Simulation summary

[r2SCAN meta-GGA] HgPdF5 (C2/c, No. 15): volume of the conventional unit cell (Z = 4) = 408.0 Å³
[HSE06 hybrid DFT] ZnGa2SiAsP3 (Cm): volume of the conventional unit cell = 325.5 Å³, number of formula units Z = 2
[rVV10] ordered In0.75Ga0.25Se (R3m, No. 160): conventional cell volume (hexagonal axes, 24 atoms) = 704.9 Å³
[r2SCAN meta-GGA] TiRuIrSn (Imm2, No. 44): cell volume = 124.6 Å³, number of atoms in the cell = 8, volume per atom = 15.57 Å³
[PBE+U] Pb3VO4F3 (R3, No. 146): cell volume V (hexagonal axes) = 689.7 Å³, number of atoms in the cell = 33
[r2SCAN meta-GGA] Ca43Sc6Al17 (P1, No. 1): conventional cell volume (66 atoms) = 2057 Å³
[DFT (PBEsol)] Hf2IrAl5 (C2/m): conventional cell volume (Z = 2) = 266.9 Å³
[SevenNet-0 (machine-learned potential)] Sr3CoBi2O9 (P-3m1): unit-cell volume = 218.4 Å³, number of formula units Z = 1